Simulation summary

| Compound | Space group | Functional | Electronic density of states at the Fermi level N(E_F) [per eV per atom] |
|---|---|---|---|
| RuNi2Ta | P4/mmm, no. 123 | DFT (r2SCAN) | 0.64 |